Computed values

Compound; Space group; Functional; n-type Fermi-level pinning position below the conduction band edge [eV]; E_F − E_V at the p-type doping limit [eV]
Ca2TlCl5; Cmcm, #63; the study of doping limits (r2SCAN+rVV10, against HSE06's band edges); 1.77; 0.82
SmNaTe2; R-3m, #166; the study of doping limits (r2SCAN+rVV10, against HSE06's band edges); -0.498; 0.09